Simulation summary

According to r2SCAN with HSE06 band edges, Li incorporated on the Sr sublattice in strontium tin oxide SrSnO3 (#63) (remark: further charges may be stable) has an E_ZPL (electron capture, initial charge 0) of 3.02 eV, a Franck–Condon shift for electron capture at charge 0 of 1.01 eV, a ⟨ħω⟩ (e⁻ capture, initial q = 0) of 48 meV, a lower bound on the Huang–Rhys factor S for electron capture in charge state 0 of 20.9, a classical activation energy for non-radiative electron capture by a centre of charge 0 of 0.99 eV and a luminescence band maximum for radiative capture of an electron by the defect with charge 0 of 2.01 eV. At the r2SCAN with HSE06 band edges level, interstitial K in β-K2CO3 (C2/c) (remark: further charges may be stable) shows a no-phonon line energy for hole trapping by the defect in charge state 0 of 4.83 eV, a Franck–Condon shift for hole capture at charge 0 of 1.88 eV, a mean phonon energy ħω for hole capture at q = 0 of 99 meV, an emission peak energy for radiative hole capture in charge state 0 of 2.95 eV and a full width at half maximum of the emission band at 300 K for hole capture at charge 0 of 1.04 eV. At the r2SCAN+rVV10 with HSE06 band edges level, As vacancy in Cd2Sn2AsP3 (C2) (remark: further charges may be stable) shows a no-phonon line energy for hole trapping by the defect in charge state -1 of 0.60 eV, a Franck–Condon shift for hole capture at charge -1 of 0.14 eV, a mean phonon energy ħω for hole capture at q = -1 of 20 meV, a lower limit on the Huang–Rhys factor for hole capture by a center of charge -1 of 6.8, a crossing-point barrier for nonradiative multiphonon hole capture by the center in charge state -1 of 0.40 eV and an emission peak energy for radiative hole capture in charge state -1 of 0.47 eV. At the r2SCAN+rVV10 with HSE06 band edges level, O incorporated on the Br sublattice in rubidium gold bromide RbAuBr4 (#14) (Wyck. 4e, frac. coords [0.46, 0.7, 0.33]) shows a no-phonon line energy for hole trapping by the defect in charge state -1 of 1.79 eV, a Franck–Condon shift for hole capture at charge -1 of 0.50 eV, a mean phonon energy ħω for hole capture at q = -1 of 13 meV, a lower limit on the Huang–Rhys factor for hole capture by a center of charge -1 of 38.8, a crossing-point barrier for nonradiative multiphonon hole capture by the center in charge state -1 of 0.83 eV and an emission peak energy for radiative hole capture in charge state -1 of 1.29 eV. At the r2SCAN+rVV10 with HSE06 band edges level, F on S's site in InSiS3 (C2/m) (site 4i at 0.31 0 0.11) shows a no-phonon line energy for hole trapping by the defect in charge state 0 of 1.76 eV, a Franck–Condon shift for hole capture at charge 0 of 0.55 eV, a mean phonon energy ħω for hole capture at q = 0 of 24 meV, a lower limit on the Huang–Rhys factor for hole capture by a center of charge 0 of 23.0, a crossing-point barrier for nonradiative multiphonon hole capture by the center in charge state 0 of 0.66 eV and an emission peak energy for radiative hole capture in charge state 0 of 1.21 eV. According to r2SCAN with HSE06 band edges, Cr on Zr's site in Bi2ZnZrO6 (R3) has an E_ZPL (electron capture, initial charge 0) of 2.48 eV, a Franck–Condon shift for electron capture at charge 0 of 1.01 eV, a ⟨ħω⟩ (e⁻ capture, initial q = 0) of 66 meV, a lower bound on the Huang–Rhys factor S for electron capture in charge state 0 of 15.3, a classical activation energy for non-radiative electron capture by a centre of charge 0 of 0.54 eV and a luminescence band maximum for radiative capture of an electron by the defect with charge 0 of 1.47 eV. According to r2SCAN with HSE06 band edges, Mo incorporated on the Nb sublattice in Nb9O21(PO4) (#82) (Wyckoff position 8g (0.11, 0.22, -0.01)) (remark: further charges may be stable; By its imaginary polar vibration the perfect crystal would distort at 0 K, and these numbers are for the undistorted form) has a no-phonon line energy for hole trapping by the defect in charge state 0 of 2.91 eV, a Franck–Condon shift for hole capture at charge 0 of 0.82 eV, a mean phonon energy ħω for hole capture at q = 0 of 87 meV, a lower limit on the Huang–Rhys factor for hole capture by a center of charge 0 of 9.4, a crossing-point barrier for nonradiative multiphonon hole capture by the center in charge state 0 of 1.34 eV and an emission peak energy for radiative hole capture in charge state 0 of 2.09 eV. According to r2SCAN+rVV10 with HSE06 band edges, Te on I's site in rhombohedral SbI3 (R-3) (remark: further charges may be stable) has an E_ZPL (electron capture, initial charge 0) of 1.88 eV, a Franck–Condon shift for electron capture at charge 0 of 0.45 eV, a ⟨ħω⟩ (e⁻ capture, initial q = 0) of 16 meV, a lower bound on the Huang–Rhys factor S for electron capture in charge state 0 of 28.6, a classical activation energy for non-radiative electron capture by a centre of charge 0 of 1.13 eV and a luminescence band maximum for radiative capture of an electron by the defect with charge 0 of 1.43 eV. At the r2SCAN with HSE06 band edges level, Zr incorporated on the Y sublattice in yttrium copper sulfide YCuS2 (#62) shows a no-phonon line energy for hole trapping by the defect in charge state 0 of 1.86 eV, a Franck–Condon shift for hole capture at charge 0 of 0.26 eV, a mean phonon energy ħω for hole capture at q = 0 of 33 meV, a lower limit on the Huang–Rhys factor for hole capture by a center of charge 0 of 7.8, a crossing-point barrier for nonradiative multiphonon hole capture by the center in charge state 0 of 2.46 eV and an emission peak energy for radiative hole capture in charge state 0 of 1.60 eV. According to r2SCAN+rVV10 with HSE06 band edges, N vacancy in C6H11N3 (C2/c) (site 8f at 0.22 0.03 0.06) has a no-phonon line energy for hole trapping by the defect in charge state -1 of 2.87 eV, a Franck–Condon shift for hole capture at charge -1 of 1.27 eV, an emission peak energy for radiative hole capture in charge state -1 of 1.60 eV and a full width at half maximum of the emission band at 300 K for hole capture at charge -1 of 0.84 eV. At the r2SCAN with HSE06 band edges level, a vacant O site in ordered Hf0.75Zr0.25O2 (#1) (1a site at (0.34, 0.64, 0.6)) (remark: further charges may be stable) shows a no-phonon line energy for hole trapping by the defect in charge state +1 of 3.52 eV, a Franck–Condon shift for hole capture at charge +1 of 1.04 eV, a mean phonon energy ħω for hole capture at q = +1 of 51 meV, a lower limit on the Huang–Rhys factor for hole capture by a center of charge +1 of 20.6, a crossing-point barrier for nonradiative multiphonon hole capture by the center in charge state +1 of 1.47 eV and an emission peak energy for radiative hole capture in charge state +1 of 2.48 eV. At the r2SCAN+rVV10 with HSE06 band edges level, P incorporated on the S sublattice in P-Cu2MoS4 shows a no-phonon line energy for hole trapping by the defect in charge state -1 of 1.19 eV, a Franck–Condon shift for hole capture at charge -1 of 0.09 eV, an emission peak energy for radiative hole capture in charge state -1 of 1.11 eV and a full width at half maximum of the emission band at 300 K for hole capture at charge -1 of 0.16 eV. At the r2SCAN with HSE06 band edges level, La on Ca's site in Ca2HfZrO6 (P21/c) (remark: further charges may be stable) shows a no-phonon line energy for hole trapping by the defect in charge state 0 of 5.30 eV, a Franck–Condon shift for hole capture at charge 0 of 0.90 eV, a mean phonon energy ħω for hole capture at q = 0 of 69 meV, a lower limit on the Huang–Rhys factor for hole capture by a center of charge 0 of 13.0, a crossing-point barrier for nonradiative multiphonon hole capture by the center in charge state 0 of 5.37 eV and an emission peak energy for radiative hole capture in charge state 0 of 4.40 eV. According to r2SCAN with HSE06 band edges, Nd incorporated on the Te sublattice in MgTe2O5 (#60) (remark: further charges may be stable) has an E_ZPL (electron capture, initial charge 0) of 2.56 eV, a Franck–Condon shift for electron capture at charge 0 of 1.33 eV, a ⟨ħω⟩ (e⁻ capture, initial q = 0) of 41 meV, a lower bound on the Huang–Rhys factor S for electron capture in charge state 0 of 32.3, a classical activation energy for non-radiative electron capture by a centre of charge 0 of 0.29 eV and a luminescence band maximum for radiative capture of an electron by the defect with charge 0 of 1.23 eV. According to r2SCAN with HSE06 band edges, a N antisite on the Ga site in ordered Ga0.25Al0.75N (#8) has a no-phonon line energy for hole trapping by the defect in charge state -1 of 2.58 eV, a Franck–Condon shift for hole capture at charge -1 of 0.82 eV, a mean phonon energy ħω for hole capture at q = -1 of 72 meV, a crossing-point barrier for nonradiative multiphonon hole capture by the center in charge state -1 of 0.95 eV, an emission peak energy for radiative hole capture in charge state -1 of 1.76 eV and a full width at half maximum of the emission band at 300 K for hole capture at charge -1 of 0.61 eV. At the r2SCAN with HSE06 band edges level, Sr incorporated on the Ag sublattice in Ag2VO2(AsO4) (#2) (Wyckoff position 2i (0.31, 0.6, 0.65)) (remark: further charges may be stable) shows a no-phonon line energy for hole trapping by the defect in charge state 0 of 2.34 eV, a Franck–Condon shift for hole capture at charge 0 of 0.60 eV, a mean phonon energy ħω for hole capture at q = 0 of 76 meV, a lower limit on the Huang–Rhys factor for hole capture by a center of charge 0 of 8.0, a crossing-point barrier for nonradiative multiphonon hole capture by the center in charge state 0 of 1.25 eV and an emission peak energy for radiative hole capture in charge state 0 of 1.74 eV. According to r2SCAN+rVV10 with HSE06 band edges, Ti vacancy in Ba2TiS4 (P21/m) has an E_ZPL (electron capture, initial charge -1) of 1.71 eV, a Franck–Condon shift for electron capture at charge -1 of 1.10 eV, a ⟨ħω⟩ (e⁻ capture, initial q = -1) of 23 meV, a lower bound on the Huang–Rhys factor S for electron capture in charge state -1 of 46.6, a classical activation energy for non-radiative electron capture by a centre of charge -1 of 0.09 eV and a luminescence band maximum for radiative capture of an electron by the defect with charge -1 of 0.61 eV. According to r2SCAN with HSE06 band edges, Ga incorporated on the Si sublattice in β-Si3N4 (#176) (remark: further charges may be stable) has an E_ZPL (electron capture, initial charge 0) of 4.87 eV, a Franck–Condon shift for electron capture at charge 0 of 0.68 eV, a ⟨ħω⟩ (e⁻ capture, initial q = 0) of 90 meV, a lower bound on the Huang–Rhys factor S for electron capture in charge state 0 of 7.5, a classical activation energy for non-radiative electron capture by a centre of charge 0 of 6.51 eV and a luminescence band maximum for radiative capture of an electron by the defect with charge 0 of 4.20 eV. At the r2SCAN with HSE06 band edges level, Ca incorporated on the Y sublattice in YPS4 (#142) (8a site at (0, 0.25, 0.38)) shows an E_ZPL (electron capture, initial charge 0) of 2.59 eV, a Franck–Condon shift for electron capture at charge 0 of 0.75 eV, a ⟨ħω⟩ (e⁻ capture, initial q = 0) of 36 meV, a lower bound on the Huang–Rhys factor S for electron capture in charge state 0 of 20.5, a classical activation energy for non-radiative electron capture by a centre of charge 0 of 1.14 eV and a luminescence band maximum for radiative capture of an electron by the defect with charge 0 of 1.84 eV. According to r2SCAN with HSE06 band edges, a vacant Al site in langasite-type Ca3Al3NbSi2O14 (remark: further charges may be stable) has an E_ZPL (electron capture, initial charge +1) of 3.37 eV and a classical activation energy for non-radiative electron capture by a centre of charge +1 of 0.00 eV. At the r2SCAN with HSE06 band edges level, N incorporated on the O sublattice in breyite (CaSiO3) (Wyckoff position 2i (0.45, 0.69, 0.86)) shows an E_ZPL (electron capture, initial charge 0) of 4.07 eV, a Franck–Condon shift for electron capture at charge 0 of 1.39 eV, a ⟨ħω⟩ (e⁻ capture, initial q = 0) of 83 meV, a lower bound on the Huang–Rhys factor S for electron capture in charge state 0 of 16.7, a classical activation energy for non-radiative electron capture by a centre of charge 0 of 1.29 eV and a luminescence band maximum for radiative capture of an electron by the defect with charge 0 of 2.68 eV. At the r2SCAN+rVV10 with HSE06 band edges level, Se vacancy in La3CuGeSe7 (P63) (site 6c at 0.1 0.58 0.26) (remark: further charges may be stable) shows an E_ZPL (electron capture, initial charge +2) of 1.50 eV and a classical activation energy for non-radiative electron capture by a centre of charge +2 of 0.08 eV. According to r2SCAN+rVV10 with HSE06 band edges, a Cu antisite on the Ga site in lanthanum copper gallium selenide La2CuGaSe5 (#36) (remark: further charges may be stable) has an E_ZPL (electron capture, initial charge -1) of 0.65 eV. According to r2SCAN+rVV10 with HSE06 band edges, a vacant Se site in ordered GaSe0.75S0.25 (#186) (2a site at (0, 0, 0.36)) has a no-phonon line energy for hole trapping by the defect in charge state -1 of 1.25 eV, a Franck–Condon shift for hole capture at charge -1 of 0.40 eV, a mean phonon energy ħω for hole capture at q = -1 of 19 meV, a lower limit on the Huang–Rhys factor for hole capture by a center of charge -1 of 20.6, a crossing-point barrier for nonradiative multiphonon hole capture by the center in charge state -1 of 0.46 eV and an emission peak energy for radiative hole capture in charge state -1 of 0.85 eV. At the r2SCAN with HSE06 band edges level, W incorporated on the U sublattice in uranium oxide UO3 (#221) (remark: The perfect crystal gains by a distortion that a defect or a carrier set off in another calculation, so it is probably unstable at 0 K, and these numbers are for the undistorted form) shows an E_ZPL (electron capture, initial charge +1) of 2.20 eV, a Franck–Condon shift for electron capture at charge +1 of 0.52 eV, a ⟨ħω⟩ (e⁻ capture, initial q = +1) of 85 meV, a classical activation energy for non-radiative electron capture by a centre of charge +1 of 1.36 eV, a luminescence band maximum for radiative capture of an electron by the defect with charge +1 of 1.68 eV and a spectral width of the emission at T = 300 K (e⁻ capture, initial q = +1) of 0.51 eV. At the r2SCAN with HSE06 band edges level, O on N's site in Sr5Mo2N7 (P-1) (site 2i at 0.47 0.35 0.42) (remark: further charges may be stable) shows a no-phonon line energy for hole trapping by the defect in charge state 0 of 1.53 eV, a Franck–Condon shift for hole capture at charge 0 of 0.64 eV, a mean phonon energy ħω for hole capture at q = 0 of 70 meV, a lower limit on the Huang–Rhys factor for hole capture by a center of charge 0 of 9.2, a crossing-point barrier for nonradiative multiphonon hole capture by the center in charge state 0 of 0.30 eV and an emission peak energy for radiative hole capture in charge state 0 of 0.88 eV. According to r2SCAN with HSE06 band edges, a vacant Ga site in CuAu-ordered GaAs0.5P0.5 has a no-phonon line energy for hole trapping by the defect in charge state -3 of 1.15 eV, a Franck–Condon shift for hole capture at charge -3 of 0.17 eV, a mean phonon energy ħω for hole capture at q = -3 of 24 meV, a lower limit on the Huang–Rhys factor for hole capture by a center of charge -3 of 7.1, a crossing-point barrier for nonradiative multiphonon hole capture by the center in charge state -3 of 1.44 eV and an emission peak energy for radiative hole capture in charge state -3 of 0.98 eV. According to r2SCAN with HSE06 band edges, B vacancy in Ba2Sc2(B2O5)(BO3)2 (C2/c) (site 8f at 0.05 0.33 0.91) has an E_ZPL (electron capture, initial charge -2) of 2.77 eV, a Franck–Condon shift for electron capture at charge -2 of 1.42 eV, a ⟨ħω⟩ (e⁻ capture, initial q = -2) of 60 meV, a lower bound on the Huang–Rhys factor S for electron capture in charge state -2 of 23.6, a classical activation energy for non-radiative electron capture by a centre of charge -2 of 0.32 eV and a luminescence band maximum for radiative capture of an electron by the defect with charge -2 of 1.35 eV. According to r2SCAN with HSE06 band edges, Si vacancy in hexagonal diamond Si (P63/mmc) (remark: In silicon so small a cell misses the pairing of the vacancy's bonds, so +1 comes out stable, which it isn't, and in r2SCAN the levels were 0.4 eV off) has an E_ZPL (electron capture, initial charge 0) of 0.50 eV, a Franck–Condon shift for electron capture at charge 0 of 0.13 eV, a ⟨ħω⟩ (e⁻ capture, initial q = 0) of 32 meV, a lower bound on the Huang–Rhys factor S for electron capture in charge state 0 of 4.1, a classical activation energy for non-radiative electron capture by a centre of charge 0 of 0.27 eV and a luminescence band maximum for radiative capture of an electron by the defect with charge 0 of 0.37 eV. According to r2SCAN with HSE06 band edges, F incorporated on the O sublattice in calcium zirconium oxide Ca2ZrO4 (#55) (4h position, fractional coordinates 0.14, 0.81, 0.5) (remark: further charges may be stable) has a no-phonon line energy for hole trapping by the defect in charge state 0 of 4.83 eV, a Franck–Condon shift for hole capture at charge 0 of 1.03 eV, a mean phonon energy ħω for hole capture at q = 0 of 65 meV, a lower limit on the Huang–Rhys factor for hole capture by a center of charge 0 of 15.8, a crossing-point barrier for nonradiative multiphonon hole capture by the center in charge state 0 of 3.52 eV and an emission peak energy for radiative hole capture in charge state 0 of 3.80 eV. According to r2SCAN with HSE06 band edges, Pr incorporated on the Mg sublattice in normal spinel Mg2TiO4 (remark: further charges may be stable) has a no-phonon line energy for hole trapping by the defect in charge state 0 of 5.21 eV, a Franck–Condon shift for hole capture at charge 0 of 0.81 eV, a mean phonon energy ħω for hole capture at q = 0 of 73 meV, a lower limit on the Huang–Rhys factor for hole capture by a center of charge 0 of 11.1, a crossing-point barrier for nonradiative multiphonon hole capture by the center in charge state 0 of 6.00 eV and an emission peak energy for radiative hole capture in charge state 0 of 4.40 eV. According to r2SCAN+rVV10 with HSE06 band edges, H in an interstitial position in silver niobium sulfide Ag3NbS4 (#215) has an E_ZPL (electron capture, initial charge +1) of 1.29 eV, a Franck–Condon shift for electron capture at charge +1 of 0.18 eV, a ⟨ħω⟩ (e⁻ capture, initial q = +1) of 51 meV, a classical activation energy for non-radiative electron capture by a centre of charge +1 of 1.75 eV, a luminescence band maximum for radiative capture of an electron by the defect with charge +1 of 1.11 eV and a spectral width of the emission at T = 300 K (e⁻ capture, initial q = +1) of 0.26 eV.